formula & space group & theory & remark & result \\
\hline
orthorhombic MoHfN$_{2}$ & Pnma & r2SCAN meta-GGA & - & enthalpy of formation -1.26 eV atom⁻¹ \\
monoclinic MnInSn$_{2}$Se$_{4}$ (manganese indium tin selenide) & P2/m, no. 10 & r²SCAN+rVV10 & - & 3d-projected electron count per Mn site in the occupied bands 5.3; normalized first moment of the occupied Mn 3d projected density of states about E$_{F}$ -4.03 eV; 5s-projected electron count per In site in the occupied bands 1.4; normalized first moment of the occupied In 5s projected density of states about E$_{F}$ -4.74 eV; 5p-projected electron count per In site in the occupied bands 1.5; 5s-projected electron count per Sn site in the occupied bands 1.9 \\
tetragonal Zr$_{3}$S & I$\bar{4}$ & r2SCAN meta-GGA & - & enthalpy of formation -0.90 eV atom⁻¹ \\
tetragonal IrRh$_{6}$V & P4/mmm & r2SCAN meta-GGA & metallic, and in good metals electrons carry most of the heat & B/G 1.79; longitudinal sound velocity 6.24 km s⁻¹; sound velocity v$_{T}$ (shear mode) 3.53 km s⁻¹; average elastic wave velocity v$_{m}$ 3.93 km s⁻¹; Debye temperature 489 K; theoretical minimum κ$_{L}$ 1.3 W m⁻¹ K⁻¹ \\